First-principles data

Q: What does r²SCAN+rVV10 give for ordered In₀.₅Al₀.₅Se (I4/mcm) (600 K)?
A: The lattice thermal conductivity within one 100 nm grain (a) is 0.42 W/(m K), the lattice thermal conductivity within one 100 nm grain (b) is 0.42 W/(m K) and the lattice thermal conductivity within one 100 nm grain (c) is 2.7 W/(m K).

Q: What does DFT (r2SCAN) give for YMoB4 (Pbam) (at 600 K)?
A: The lattice thermal conductivity within one 100 nm grain (a) is 10 W/(m K), the lattice thermal conductivity within one 100 nm grain (b) is 8.5 W/(m K) and the lattice thermal conductivity within one 100 nm grain (c) is 9.2 W/(m K).